1. monoclinic HfO2 (space group P21/c), In on Hf's site next to Y on Hf's site: PBE0 E_bind (isolated defects minus complex) for In_{Hf}⁻ + Y_{Hf}⁻ -> (In_{Hf}-Y_{Hf})²⁻ -0.16 eV
2. hafnon (HfO4Si), Ti–Si complex (Ti_{Hf}–Si_{Hf}): DFT-HSE06 (remark: the host may rearrange around Si_Hf–Ti_Hf(+2); the host may rearrange around Si_Hf(+2)) E_bind (isolated defects minus complex) for Si_{Hf}²⁺ + Ti_{Hf}⁰ -> (Si_{Hf}-Ti_{Hf})²⁺ 0.43 eV
3. ZrSiO4 (space group I41/amd), Al on Si's site next to Al on Si's site: DFT-HSE06 (remark: Al_Si–Al_Si(+2) can rearrange into a lower defect; the host may rearrange around Al_Si–Al_Si(+2)) E_bind (isolated defects minus complex) for Al_{Si}⁺ + Al_{Si}⁺ -> (Al_{Si}-Al_{Si})²⁺ 0.93 eV
4. GaInO4Zn (space group P2/m), F–Li complex (F_{i}–Li_{Zn}), an ordered alloy: DFT-HSE06 (remark: Li_Zn–F_i can rearrange into a lower defect; F_i can rearrange into a lower defect) E_bind (isolated defects minus complex) for Li_{Zn}⁻ + F_{i}⁰ -> (Li_{Zn}-F_{i})⁻ 0.29 eV, E_bind (isolated defects minus complex) for Li_{Zn}⁻ + F_{i}⁻ -> (Li_{Zn}-F_{i})²⁻ -0.30 eV
5. β-N4Si3, P–Hf complex (P_{Si}–Hf_{Si}): DFT-r2SCAN (remark: some electrons of Hf_Si(-2) may be the host's own) E_bind (isolated defects minus complex) for Hf_{Si}²⁻ + P_{Si}⁻ -> (Hf_{Si}-P_{Si})³⁻ 1.39 eV
6. β-Ga2O3 (space group C2/m), Ti on Ga's site next to interstitial H: DFT-r2SCAN E_bind (isolated defects minus complex) for Ti_{Ga}⁺ + H_{i}⁺ -> (Ti_{Ga}-H_{i})²⁺ -0.37 eV, E_bind (isolated defects minus complex) for Ti_{Ga}⁰ + H_{i}⁺ -> (Ti_{Ga}-H_{i})⁺ 0.02 eV
7. 4H-CSi, P–B complex (P_{C}–B_{C}): DFT-r2SCAN E_bind (isolated defects minus complex) for B_{C}⁰ + P_{C}⁺ -> (B_{C}-P_{C})⁺ 0.29 eV, E_bind (isolated defects minus complex) for B_{C}⁻ + P_{C}⁺ -> (B_{C}-P_{C})⁰ 0.50 eV
8. diamond (C), Sn–Sn complex (Sn_{C}–Sn_{C}): DFT-HSE06 (remark: Sn_C–Sn_C(-2) may not be converged) E_bind (isolated defects minus complex) for Fermi level at the conduction band minimum -3.04 eV